Within r2SCAN + spin-orbit coupling, triclinic Cu₃K₇O₈ [No. 2] is found to have a valence spin splitting of 0.00 meV, a valence spin splitting coefficient α of 0.00 eV Å, a conduction spin splitting of 0.00 meV and a conduction spin splitting coefficient α of 0.00 eV Å. orthorhombic RhS₂ [No. 62] was studied in r2SCAN + spin-orbit coupling, where its valence spin splitting equals 0.00 meV, its valence spin splitting coefficient α equals 0.00 eV Å, its conduction spin splitting equals 0.00 meV and its conduction spin splitting coefficient α equals 0.00 eV Å. triclinic NbLiRb₂S₄ [No. 2] was studied in r2SCAN + spin-orbit coupling, where its valence spin splitting equals 0.00 meV, its valence spin splitting coefficient α equals 0.00 eV Å, its conduction spin splitting equals 0.00 meV and its conduction spin splitting coefficient α equals 0.00 eV Å. orthorhombic CaTlNaBr₄ [No. 74] was studied in r2SCAN + spin-orbit coupling, where its valence spin splitting equals 0.00 meV, its valence spin splitting coefficient α equals 0.00 eV Å, its conduction spin splitting equals 0.00 meV and its conduction spin splitting coefficient α equals 0.00 eV Å. Within r2SCAN + spin-orbit coupling, rhombohedral Mg₃CaBa₂F₁₂ [No. 166] is found to have a valence spin splitting of 0.00 meV, a valence spin splitting coefficient α of 0.00 eV Å, a conduction spin splitting of 0.00 meV and a conduction spin splitting coefficient α of 0.00 eV Å. monoclinic TeS₂O₈ [No. 12] was studied in r2SCAN + spin-orbit coupling, where its valence spin splitting equals 0.00 meV, its valence spin splitting coefficient α equals 0.00 eV Å, its conduction spin splitting equals 0.00 meV and its conduction spin splitting coefficient α equals 0.00 eV Å. YNbCo2Sb2 [Pmn21] was studied in r2SCAN + spin-orbit coupling, where its valence spin splitting equals 1 meV, its conduction spin splitting equals 6 meV and its conduction spin splitting coefficient α equals 0.13 eV Å. CH3O3PSn [P21/c] was studied in r2SCAN + spin-orbit coupling, where its valence spin splitting equals 0.00 meV, its valence spin splitting coefficient α equals 0.00 eV Å, its conduction spin splitting equals 0.00 meV and its conduction spin splitting coefficient α equals 0.00 eV Å. Within r2SCAN + spin-orbit coupling, triclinic C₁₃H₁₆N₄O₇ [No. 2] is found to have a valence spin splitting of 0.00 meV, a valence spin splitting coefficient α of 0.00 eV Å, a conduction spin splitting of 0.00 meV and a conduction spin splitting coefficient α of 0.00 eV Å. Within r2SCAN + spin-orbit coupling, tetragonal Al₂BaS₄ [No. 125] is found to have a valence spin splitting of 0.00 meV, a valence spin splitting coefficient α of 0.00 eV Å, a conduction spin splitting of 0.00 meV and a conduction spin splitting coefficient α of 0.00 eV Å. Within r2SCAN + spin-orbit coupling, hexagonal LuRb₃Si₂O₇ [No. 194] is found to have a valence spin splitting of 0.00 meV, a valence spin splitting coefficient α of 0.00 eV Å, a conduction spin splitting of 0.00 meV and a conduction spin splitting coefficient α of 0.00 eV Å. Within r2SCAN + spin-orbit coupling, CsRb3Tl2F6 [C2/m] is found to have a valence spin splitting of 0.00 meV, a valence spin splitting coefficient α of 0.00 eV Å, a conduction spin splitting of 0.00 meV and a conduction spin splitting coefficient α of 0.00 eV Å. Within r2SCAN + spin-orbit coupling, orthorhombic LiBH₄ is found to have a valence spin splitting of 0.00 meV, a valence spin splitting coefficient α of 0.00 eV Å, a conduction spin splitting of 0.00 meV and a conduction spin splitting coefficient α of 0.00 eV Å. rhombohedral Pb₄TlSb₃O₁₃ [No. 160] was studied in r2SCAN + spin-orbit coupling, where its valence spin splitting equals 1 meV, its conduction spin splitting equals 0.00 meV and its conduction spin splitting coefficient α equals 0.06 eV Å. Within r2SCAN + spin-orbit coupling, C9H10Br3NO [P-1] is found to have a valence spin splitting of 0.00 meV, a valence spin splitting coefficient α of 0.00 eV Å, a conduction spin splitting of 0.00 meV and a conduction spin splitting coefficient α of 0.00 eV Å. rhombohedral CeNF [No. 166] was studied in r2SCAN + spin-orbit coupling, where its valence spin splitting equals 0.00 meV, its valence spin splitting coefficient α equals 0.00 eV Å, its conduction spin splitting equals 0.00 meV and its conduction spin splitting coefficient α equals 0.00 eV Å. monoclinic Sn₂ZnMgK₄ [No. 12] was studied in r2SCAN + spin-orbit coupling, where its valence spin splitting equals 0.00 meV, its valence spin splitting coefficient α equals 0.00 eV Å, its conduction spin splitting equals 0.00 meV and its conduction spin splitting coefficient α equals 0.00 eV Å. Within r2SCAN + spin-orbit coupling, orthorhombic Cd(BrO₃)₂·2H₂O [No. 19] is found to have a valence spin splitting of 4 meV, a conduction spin splitting of 13 meV and a conduction spin splitting coefficient α of 0.21 eV Å. trigonal CuLuS₂ [No. 156] was studied in r2SCAN + spin-orbit coupling, where its valence spin splitting equals 0.00 meV, its conduction spin splitting equals 0.00 meV and its conduction spin splitting coefficient α equals 0.10 eV Å. monoclinic Be₂CdK₂S₄ [No. 12] was studied in r2SCAN + spin-orbit coupling, where its valence spin splitting equals 0.00 meV, its valence spin splitting coefficient α equals 0.00 eV Å, its conduction spin splitting equals 0.00 meV and its conduction spin splitting coefficient α equals 0.00 eV Å. Within r2SCAN + spin-orbit coupling, rhombohedral VAgF₆ [No. 148] is found to have a valence spin splitting of 0.00 meV, a valence spin splitting coefficient α of 0.00 eV Å, a conduction spin splitting of 0.00 meV and a conduction spin splitting coefficient α of 0.00 eV Å. Within r2SCAN + spin-orbit coupling, MgAl2Te4 [P-42m] is found to have a valence spin splitting of 0.00 meV, a valence spin splitting coefficient α of 0.09 eV Å, a conduction spin splitting of 11 meV and a conduction spin splitting coefficient α of 0.43 eV Å. Within r2SCAN + spin-orbit coupling, K3TlIn2Br6 [C2/m] is found to have a valence spin splitting of 0.00 meV, a valence spin splitting coefficient α of 0.00 eV Å, a conduction spin splitting of 0.00 meV and a conduction spin splitting coefficient α of 0.00 eV Å. Within r2SCAN + spin-orbit coupling, triclinic RbBrCl₄ [No. 2] is found to have a valence spin splitting of 0.00 meV, a valence spin splitting coefficient α of 0.00 eV Å, a conduction spin splitting of 0.00 meV and a conduction spin splitting coefficient α of 0.00 eV Å. Within r2SCAN + spin-orbit coupling, orthorhombic RbFrAs₃ [No. 69] is found to have a valence spin splitting of 0.00 meV, a valence spin splitting coefficient α of 0.00 eV Å, a conduction spin splitting of 0.00 meV and a conduction spin splitting coefficient α of 0.00 eV Å. Rb4Th2(P2Se6)3 [P-1] was studied in r2SCAN + spin-orbit coupling, where its valence spin splitting equals 0.00 meV, its valence spin splitting coefficient α equals 0.00 eV Å, its conduction spin splitting equals 0.00 meV and its conduction spin splitting coefficient α equals 0.00 eV Å. Within r2SCAN + spin-orbit coupling, LiYAuGa [F-43m] is found to have a valence spin splitting of 41 meV, a conduction spin splitting of 0.00 meV and a conduction spin splitting coefficient α of 0.05 eV Å. Within r2SCAN + spin-orbit coupling, rhombohedral Li₈PoO₆ [No. 148] is found to have a valence spin splitting of 0.00 meV, a valence spin splitting coefficient α of 0.00 eV Å, a conduction spin splitting of 0.00 meV and a conduction spin splitting coefficient α of 0.00 eV Å. Within r2SCAN + spin-orbit coupling, orthorhombic ZnRb₂Ge [No. 63] is found to have a valence spin splitting of 0.00 meV, a valence spin splitting coefficient α of 0.00 eV Å, a conduction spin splitting of 0.00 meV and a conduction spin splitting coefficient α of 0.00 eV Å. orthorhombic LiHSeO₃ [No. 19] was studied in r2SCAN + spin-orbit coupling, where its valence spin splitting equals 1 meV and its conduction spin splitting equals 4 meV. Within r2SCAN + spin-orbit coupling, monoclinic KC₆OF₅·2H₂O [No. 15] is found to have a valence spin splitting of 0.00 meV, a valence spin splitting coefficient α of 0.00 eV Å, a conduction spin splitting of 0.00 meV and a conduction spin splitting coefficient α of 0.00 eV Å. Within r2SCAN + spin-orbit coupling, monoclinic MgNa₂GeO₄ [No. 7] is found to have a valence spin splitting of 0.00 meV and a conduction spin splitting of 0.00 meV.